{"formula": "cubic KMgF3(100) on a tetragonal La2O2Te(102) substrate", "xc": "r²SCAN+rVV10", "work of interfacial separation [J m⁻²]": 1.03, "shortest nearest-neighbour distance across the interface [angstrom]": 2.02, "interface dipole potential step ΔV [eV]": 0.0851}
{"formula": "Pa-3 RuSe2(100) on Pnma MoO3(100)", "xc": "r²SCAN+rVV10", "work of interfacial separation [J m⁻²]": 0.32, "shortest nearest-neighbour distance across the interface [angstrom]": 2.20, "interface dipole potential step ΔV [eV]": -1.55}
{"formula": "I-4 ZnIn2Te4(100) on Fm-3m LiI(100)", "xc": "r²SCAN+rVV10", "work of interfacial separation [J m⁻²]": 0.165, "shortest nearest-neighbour distance across the interface [angstrom]": 3.12, "interface dipole potential step ΔV [eV]": 0.0184}
{"formula": "cubic ScSb(100) on a rhombohedral Ni3Se2(10-11) substrate, fit 2", "xc": "r²SCAN+rVV10", "work of interfacial separation [J m⁻²]": 0.847, "shortest nearest-neighbour distance across the interface [angstrom]": 2.53, "interfacial contact potential [eV]": -0.350}
{"formula": "Pmmm KAuO2(010) on F-43m GaAs(110)", "xc": "r²SCAN+rVV10", "work of interfacial separation [J m⁻²]": 0.244, "shortest nearest-neighbour distance across the interface [angstrom]": 3.30, "interface dipole potential step ΔV [eV]": -1.14}
{"formula": "orthorhombic Sb2Se3(100) on a half-Heusler YPtSb(110) substrate", "xc": "r²SCAN+rVV10", "work of interfacial separation [J m⁻²]": 0.90, "shortest nearest-neighbour distance across the interface [angstrom]": 2.57, "interface dipole potential step ΔV [eV]": 0.35}
{"formula": "face-centered cubic Al(100) on a tetragonal CdZnTe2(001) [zincblende (100)] substrate", "xc": "r²SCAN+rVV10", "remark": "this method failed a lab check: work of separation", "work of interfacial separation [J m⁻²]": 0.590}
{"formula": "rhombohedral KErTe2(0001) on a rhombohedral Bi2Te2Se(0001) substrate", "xc": "r²SCAN+rVV10", "work of interfacial separation [J m⁻²]": 0.363, "shortest nearest-neighbour distance across the interface [angstrom]": 3.63, "interface dipole potential step ΔV [eV]": -2.65}